Calculated properties

tetragonal Hf6TiIn (#123) by r2SCAN → volume-normalized absorption cross section of a small nanosphere in water (400–700 nm) 17 μm²/μm³, volume-normalized absorption cross section of a small nanosphere in water (700–1350 nm) 4.1 μm²/μm³
monoclinic BeP2 (#15) by r2SCAN → P 3p orbital occupancy per atom 3.4, occupied P 3p band center relative to the valence band maximum -3.99 eV
orthorhombic Hf2Si (#62), (201) slab by r2SCAN → WF 4.03 eV
tetragonal CaHf2Pt2 (#139) by PBEsol → lowest ω_opt(Γ) (< 0 if imaginary) 107.8 cm^-1
orthorhombic Mg5Se4S (#71), sulfur-site vacancy (V_S), at the allowed chemical potentials that minimize its formation energy by r2SCAN with HSE06 band edges (remark: further charges may be stable) → ΔHf (EF = E_VBM + Eg/2) 0.04 eV
tetragonal NbNiRu2 (#123) by r2SCAN → Nb 4d projected DOS at the Fermi level (states/eV per Nb atom) 0.41, Ni 3d projected DOS at the Fermi level (states/eV per Ni atom) 0.44, Ru 4d projected DOS at the Fermi level (states/eV per Ru atom) 0.98
BiTh2N2 (I4/mmm) by r2SCAN → mass density 9.94 g/cm^3, energy above the convex hull of competing phases -171 meV/atom, cohesive energy (E_coh) 6.47 eV per atom, electronic density of states at the Fermi level N(EF) 0.16 per eV per atom [expt.: density = 10.3 g/cm³ ((Na0.25Bi0.75)2O2Cl type, X-ray density)]
amorphous Sn0.71Ga0.29O1.86 by r2SCAN+rVV10 (remark: a learned potential made the glass) → mean Born effective charge (BEC) on gallium atoms 3.09 e, mean Born effective charge (BEC) on oxygen atoms -2.05 e, mean Born effective charge (BEC) on tin atoms 4.10 e
triclinic C10H12CdN4O4 (#2), mobile electrons by r2SCAN + SOC → Seebeck coefficient S at T = 300 K and doping concentration 1e+18 cm⁻³ -670 μV K⁻¹, Seebeck coefficient S at T = 300 K and doping concentration 1e+19 cm⁻³ -472 μV K⁻¹, Seebeck coefficient S at T = 300 K and doping concentration 1e+20 cm⁻³ -274 μV K⁻¹, Seebeck coefficient S at T = 300 K and doping concentration 1e+21 cm⁻³ -86 μV K⁻¹
orthorhombic Ti2NbCo3 (#74) by r2SCAN → Ti 3d orbital occupancy per atom 2.9, band center ε_3d − EF of occupied Ti states -2.25 eV, Nb 4d orbital occupancy per atom 4.5, band center ε_4d − EF of occupied Nb states -2.50 eV, Co 3d orbital occupancy per atom 7.7, band center ε_3d − EF of occupied Co states -2.62 eV
monoclinic Cu2AlTe3 (#9) by r2SCAN+rVV10 → Fermi-level density of states 0.43 per eV per atom
BiSnBS4 (P21), Si on B's site by r2SCAN+rVV10 with HSE06 band edges → PL FWHM (300 K, hole capture, initial charge 0) 0.44 eV